Computed values

rhombohedral perovskite cesium germanium triiodide | r2SCAN+rVV10 and r2SCAN | C11 29.7 GPa | C12 8.6 GPa | C13 8.0 GPa | C33 20.1 GPa | C44 9.0 GPa | C14 2.3 GPa
BaRh5P2 (Immm) | r²SCAN | C44 37.9 GPa | C55 107 GPa | C66 67.1 GPa
Ba2Sr4Ca5 (C2/m) | r²SCAN | C11 25.2 GPa | C12 6.7 GPa | C13 4.1 GPa | C22 27.1 GPa | C23 6.9 GPa | C33 23.5 GPa
LaRu2SbN (Cmcm) | r²SCAN | C11 194 GPa | C12 115 GPa | C13 107 GPa | C22 241 GPa | C23 111 GPa | C33 247 GPa
InNb2O6 (C2/m, #12) | r²SCAN | C44 45.5 GPa | C55 68.2 GPa | C66 41.8 GPa | C15 18.4 GPa | C25 -5.5 GPa | C35 6.4 GPa
Pd6AuZn2 (P42/mnm, #136) | r²SCAN | C11 254 GPa | C12 108 GPa | C13 150 GPa | C33 193 GPa | C44 69.6 GPa | C66 18.3 GPa
Bi10Mo3O24 (C2, #5) | r²SCAN | C11 126 GPa | C12 36.5 GPa | C13 45.3 GPa | C22 104 GPa | C23 39.6 GPa | C33 88.9 GPa
TlSmW2O8 (C2/c, #15) | r²SCAN | C11 136 GPa | C12 72.3 GPa | C13 70.9 GPa | C22 177 GPa | C23 92.5 GPa | C33 166 GPa
HoNi4B (P6/mmm, #191) | r²SCAN | C11 290 GPa | C12 109 GPa | C13 122 GPa | C33 328 GPa | C44 76.7 GPa
Mg2HgS3 (Fdd2, #43) | r²SCAN | C44 27.8 GPa | C55 27.9 GPa | C66 10.3 GPa
TbCoSn (Pnma, #62) | r²SCAN | C11 130 GPa | C12 43.7 GPa | C13 54.0 GPa | C22 168 GPa | C23 53.4 GPa | C33 103 GPa
Sr2Au3Al5 (Ibam, #72) | r²SCAN | C11 118 GPa | C12 62.8 GPa | C13 61.8 GPa | C22 105 GPa | C23 52.0 GPa | C33 112 GPa
AuAlTe2 (Cc, #9) | r2SCAN+rVV10 | C46 -2.1 GPa
CrGe2F6 (C2/c, #15) | r2SCAN+U+rVV10 (remark: elastically unstable) | C11 46.5 GPa | C12 0.3 GPa | C13 -0.1 GPa | C22 17.9 GPa | C23 6.2 GPa | C33 19.1 GPa
Sc3GaAl2 (P4/mmm, #123) | r²SCAN | C11 99.2 GPa | C12 74.0 GPa | C13 74.1 GPa | C33 96.4 GPa | C44 91.5 GPa | C66 91.5 GPa
Ba2InAsO (P21/m) | r2SCAN+rVV10 | C11 72.0 GPa | C12 32.8 GPa | C13 25.7 GPa | C22 78.9 GPa | C23 33.9 GPa | C33 68.4 GPa
Ni4Si (I4/m, #87) | r²SCAN | C11 321 GPa | C12 195 GPa | C13 203 GPa | C33 295 GPa | C44 110 GPa | C66 93.5 GPa
ordered ZnW0.5Mo0.5O3 (P21/c, #14) | r2SCAN+U | C11 340 GPa | C12 174 GPa | C13 130 GPa | C22 358 GPa | C23 135 GPa | C33 326 GPa
BaCr4S7 (P21/c) | r²SCAN | C44 59.3 GPa | C55 26.4 GPa | C66 18.8 GPa | C15 -1.0 GPa | C25 -0.6 GPa | C35 -0.6 GPa
Fe3CrV4O16 (C2, #5) | r2SCAN+U | C46 1.4 GPa
ordered RhIn0.75Al0.25 (P4/mmm, #123) | r²SCAN | C11 289 GPa | C12 101 GPa | C13 153 GPa | C33 235 GPa | C44 93.3 GPa | C66 81.0 GPa
Sr3MoN4 (C2/c, #15) | r²SCAN | C46 2.3 GPa
Ca3Pd4Si4 (Immm, #71) | r²SCAN | C11 164 GPa | C12 52.7 GPa | C13 93.8 GPa | C22 118 GPa | C23 68.8 GPa | C33 177 GPa
LaRh2Sn4 (Pnma, #62) | r²SCAN | C44 59.9 GPa | C55 47.0 GPa | C66 48.4 GPa
LaY(PO4)2 (P-3m1, #164) | r²SCAN | C11 182 GPa | C12 91.2 GPa | C13 68.0 GPa | C33 179 GPa | C44 52.4 GPa | C14 30.6 GPa
MnIr2Ga8 (C2/m, #12) | r²SCAN | C44 17.1 GPa | C55 37.4 GPa | C66 62.4 GPa | C15 8.2 GPa | C25 -9.4 GPa | C35 29.8 GPa
LaZnBi2 (I4/mmm, #139) | r2SCAN+rVV10 (remark: elastically unstable) | C11 63.4 GPa | C12 64.9 GPa | C13 43.8 GPa | C33 62.0 GPa | C44 34.5 GPa | C66 25.0 GPa
YbCoIn5 (P4/mmm, #123) | r²SCAN | C11 118 GPa | C12 28.9 GPa | C13 44.3 GPa | C33 113 GPa | C44 37.9 GPa | C66 41.0 GPa
C2HN3 (Cmc21) | r²SCAN | C44 333 GPa | C55 227 GPa | C66 217 GPa
Mo2Fe3Si (P63/mmc, #194) | r²SCAN | C11 409 GPa | C12 145 GPa | C13 119 GPa | C33 380 GPa | C44 110 GPa
Mg7Rh2In2 (Immm) | r²SCAN | C44 27.7 GPa | C55 40.6 GPa | C66 46.0 GPa
SrCu6Si2 (P4/mmm, #123) | r²SCAN | C11 201 GPa | C12 30.5 GPa | C13 82.8 GPa | C33 169 GPa | C44 79.1 GPa | C66 25.7 GPa